crystal & space group & theory & result \\
\hline
SrWO$_4$ (strontium tungstate) & Cmcm, No. 63 & DFT (r2SCAN) & cell volume V (24 atoms) 400.8 Å³ \\
Pd$_2$Ni$_3$Sn$_2$ & R$\bar{3}$m, No. 166 & hybrid DFT (HSE06) & cell volume V (hexagonal axes) 304.8 Å³; number of atoms in the cell 21 \\
Cu$_{18}$Sc$_{17}$MoO$_{36}$ & P$\bar{3}$m1, No. 164 & r2SCANh & cell volume V (Z = 1) 913.0 Å³ \\
MgCdAgCu & F222, No. 22 & SevenNet-l3i5 (machine-learned potential) & cell volume V 277.9 Å³; number of formula units Z 4; volume per atom 17.37 Å³ \\